First-principles data

When SrAl2C2 (P-3m1, #164) ((0001) in-plane biaxial strain of +2.4%) is calculated with DFT (r2SCAN), the relative change in the (0001) interplanar spacing is -0.837 %. When InGaSSe (R3m) (+0.8% biaxial strain in the (0001) plane) is calculated with HSE06+D3, the relative change in the (0001) interplanar spacing is -0.402 %. When Mg2CdZn3Te6 (P3m1, #156) ((0001) in-plane biaxial strain of +1.6%) is calculated with DFT (r2SCAN), the relative change in the (0001) interplanar spacing is -1.053 %.